Simulation summary

compound & space group & method & computed smallest direct gap [eV] \\
\hline
ScSbTe3 & Pnma & HSE06 & 1.18 \\